DFT results

Within r²SCAN, La3Mg7Rh4 (C2/m) is found to have a CIELAB lightness L* of 80, an a* of 1, a b* value of 0.00 and a C* (CIELAB color) of 1.
Within r²SCAN, Sc₄MgIn₅ (P4/mmm) is found to have a CIELAB lightness L* of 79, an a* of -1, a b* value of -3 and a C* (CIELAB color) of 3.
Within r²SCAN, Cr2FeNi (Pmmm) is found to have a CIELAB lightness L* of 83, an a* of -2, a b* value of 3 and a C* (CIELAB color) of 4.
Within r²SCAN, Hf₃ZrGe₂ (Fmm2) is found to have a CIELAB lightness L* of 73, an a* of 1, a b* value of 1 and a C* (CIELAB color) of 1.